Calculated properties

trigonal Nb7Ba8O24 (P3m1) by DFT-r2SCAN (remark: the magnetic order is undecided) => magnetic moment per formula unit 0.37 μB